PBEsol gives cobalt(II) niobate (C2/m) (remark: other calculations of this phase find no net moment) a total magnetic moment of 3.00 μB/formula unit.

r2SCAN gives La2Ni9Al (Cmmm) a total magnetic moment of 1.59 μB/formula unit.

r2SCAN predicts that CsSc3Hf2N6 (P-3m1) has a total magnetic moment of 0.00 μB/formula unit.

r2SCAN gives ScTi14Re5OsB18 (Pm) a total magnetic moment of 0.00 μB/formula unit.